DFT results

Task: estimate the r2SCAN result for Sc3In2AgSe8 in R3m, rhombohedral.
Answer: electron effective mass 0.15 mₑ

Task: estimate the r2SCAN result for ZnWO3F2 in Cmcm, orthorhombic.
Answer: electron effective mass 1.40 mₑ

Task: estimate the r2SCAN+rVV10 result for Cs2OsI2Cl4 in I4/mmm, tetragonal.
Answer: electron effective mass 6.10 mₑ

Task: estimate the r2SCAN+U result for V3O5 in P2/c, monoclinic.
Answer: electron effective mass 9.90 mₑ

Q: What does r2SCAN+U give for RaMn2O(PO4)2 in C2?
A: The electron effective mass is 23.00 mₑ.

Q: What does TASK give for La5AgS8 in F-43m, cubic?
A: The electron effective mass is 0.90 mₑ.

Task: estimate the PBEsol result for SrPbBr3Cl in Pmm2, orthorhombic.
Answer: electron effective mass 0.39 mₑ

Q: What does r2SCAN+rVV10 give for C14H10BrN3O3S in P-1, triclinic?
A: The electron effective mass is 5.80 mₑ.

Task: estimate the LDA (VWN) result for LiBC in P63/mmc, hexagonal.
Answer: electron effective mass 0.18 mₑ

Task: estimate the r2SCAN result for BaCa2MoN4 in Pbca, orthorhombic.
Answer: electron effective mass 1.80 mₑ

Task: estimate the r2SCAN+U result for Ba2MnB6O12 in R-3.
Answer: electron effective mass 0.54 mₑ

Q: What does r2SCAN+rVV10 give for KSrPS4 in Pnma, orthorhombic?
A: The electron effective mass is 1.10 mₑ.

Q: What does r2SCAN+rVV10 give for (N2H6)(HPO3F)2 in C2/c, monoclinic?
A: The electron effective mass is 0.70 mₑ.

Q: What does r2SCAN+rVV10 give for Cs2TlIrCl6 in Fm-3m?
A: The electron effective mass is 0.51 mₑ.

Q: What does r2SCAN give for ordered InAs0.25P0.75 in Cm, monoclinic?
A: The electron effective mass is 0.06 mₑ.

Q: What does r2SCAN give for M'-LuTaO4 in P2/c, monoclinic (+0.75% biaxial strain in the (010) plane)?
A: The electron effective mass is 2.01 mₑ.

Task: estimate the TASK result for AgCdAlS3 in Cm, monoclinic.
Answer: electron effective mass 0.27 mₑ

Task: estimate the r2SCAN+U result for Ca2FeGaO5 in Pnma, orthorhombic.
Answer: electron effective mass 23.00 mₑ

Task: estimate the PBEsol result for In5AlAs3P3 in P3m1, trigonal (remark: doubtful: the gap is so narrow that the bands may be inverted).
Answer: electron effective mass 0.03 mₑ

Task: estimate the MGGAC result for Be2Hg3Se2Te3 in R3m, rhombohedral.
Answer: electron effective mass 0.13 mₑ

Task: estimate the r2SCAN result for YCu2ScO4 in P-3m1, trigonal.
Answer: electron effective mass 1.10 mₑ

Q: What does r2SCAN+U give for Ba6Y2Co4O15 in P2/c, monoclinic?
A: The electron effective mass is 26.00 mₑ.

Q: What does r2SCAN+rVV10 give for K2Np2HfSe6 in C2/m, monoclinic?
A: The electron effective mass is 0.45 mₑ.

Q: What does r2SCAN+U give for FrVMo2O8 in P-3m1, trigonal?
A: The electron effective mass is 14.00 mₑ.

Task: estimate the r2SCAN result for Dy3CuSnS7 in P63, hexagonal.
Answer: electron effective mass 0.75 mₑ

Task: estimate the r2SCAN+rVV10 result for Ca3Sn2S7 in P63, hexagonal.
Answer: electron effective mass 4.10 mₑ

Task: estimate the r2SCAN result for Ba2LaO3F in P4/nmm.
Answer: electron effective mass 0.76 mₑ

Task: estimate the PBEsol+D3 result for Rb2SBr4 in I4/mmm (+3% shear strain between [100] and [001]) (remark: doubtful).
Answer: electron effective mass 0.60 mₑ

Q: What does r2SCAN+SOC give for BeCuGaSe3 in Cm, monoclinic?
A: The electron effective mass is 0.16 mₑ.

Q: What does optB88-vdW give for AgCN in P6mm, hexagonal?
A: The electron effective mass is 0.38 mₑ.

Task: estimate the r2SCAN result for BiPdTeO6 in P-31c, trigonal.
Answer: electron effective mass 0.97 mₑ

Task: estimate the r2SCAN result for BaCdGaF7 in C2/c.
Answer: electron effective mass 0.57 mₑ